Simulation summary

formula & space group & system & functional & remark & result \\
\hline
La2 O5 Si1 & P2₁/c & - & r²SCAN & - & directionally averaged linear thermal expansion coefficient αL at 100 K 2.5 ppm/K; directionally averaged linear thermal expansion coefficient αL at 200 K 4.8 ppm/K; directionally averaged linear thermal expansion coefficient αL at 300 K 5.8 ppm/K; directionally averaged linear thermal expansion coefficient αL at 400 K 6.3 ppm/K; directionally averaged linear thermal expansion coefficient αL at 500 K 6.6 ppm/K; directionally averaged linear thermal expansion coefficient αL at 700 K 6.9 ppm/K \\
Ca1 Pt1 Si1 (001) surface & P2₁3 & 9.5 Å film & SevenNet-0 (machine-learned potential) & - & γ_surf 1.0 J/m2 \\
BiAsS3 & Pnma & - & r²SCAN+rVV10 & - & number of electrons in occupied 6s states per Bi atom 2.0; barycentre of the filled part of the Bi 6s band referenced to the valence band edge Ev -10.64 eV; number of electrons in occupied 6p states per Bi atom 2.1; number of electrons in occupied 4s states per As atom 1.8; barycentre of the filled part of the As 4s band referenced to the valence band edge Ev -10.76 eV; number of electrons in occupied 4p states per As atom 2.7 \\
B1 Ca1 Pb2 Ru2 & P4/mmm & on the lattice of CaRu2BGe2 & LDA & - & calculated band gap 0.0 eV \\
Ni6O7 & P-1 & - & r²SCAN+U & - & B/G 1.90; speed of longitudinal sound waves 6.95 km s⁻¹; shear wave velocity 3.86 km s⁻¹; average speed of sound 4.30 km s⁻¹; Debye temperature 604 K; amorphous limit of the lattice thermal conductivity 1.8 W/(m K) \\
Sr2PtAlO6 & P-1 & - & r²SCAN & may be too low, without LO-TO splitting & phonon cutoff frequency 798 cm^-1 \\
Ag3 C2 O6 & P1̄ & - & r²SCAN+rVV10 & - & elastic modulus c44 23.5 GPa; elastic modulus c55 8.5 GPa; elastic modulus c66 16.3 GPa; elastic modulus c14 6.1 GPa; elastic modulus c15 0.4 GPa; elastic modulus c16 5.3 GPa \\
BaLaCuTe3 & Cmcm & - & r²SCAN+rVV10 & - & B/G 2.88; speed of longitudinal sound waves 3.02 km s⁻¹; shear wave velocity 1.47 km s⁻¹; average speed of sound 1.65 km s⁻¹; Debye temperature 153 K; amorphous limit of the lattice thermal conductivity 0.32 W/(m K) \\
Ca2PtIrO6 & C2/m & - & r²SCAN shifted to the HSE06 gap & - & refractive index for 589 nm light polarised at an angle of 4° to the a-axis 2.38; RI at 589 nm (along b) 2.88; principal refractive index at 589 nm (axis nearly normal to the ab plane) 3.51 \\
Au1 B1 F5 & P4/n & - & r²SCAN-L & doubtful: it includes the strain energy of another functional's geometry & formation energy per atom -2.0 eV per atom \\
Sn4TeS3 & Pm & - & r²SCAN+rVV10 & - & E_above_hull 32 meV/atom; cohesive energy of the solid 3.63 eV per atom; density 5.42 g/cm³; SOC-corrected formation energy -0.420 eV per atom \\
Ag1 Ba2 Pt3 Zn4 & P4̄m2 & - & r²SCAN & - & formation energy per atom -0.6 eV per atom \\
CsCl-type EuTe & - & - & r²SCAN+rVV10 & - & Eu spin moment magnitude (with SOC) 6.92 μB; net spin magnetic moment including spin–orbit interaction 6.98 μB per formula unit \\
Ag1 Pd9 Zn2 & P4/mmm & - & r²SCAN & - & formation energy per atom -0.2 eV per atom \\
NaPaP2 & R-3m & - & r²SCAN & - & E_above_hull 0.0 meV/atom; cohesive energy of the solid 4.59 eV per atom; density 5.39 g/cm³; SOC-corrected formation energy -1.055 eV per atom \\
K5 O5 Pa1 & C2/m & - & HSE06 & - & calculated band gap 3.6 eV \\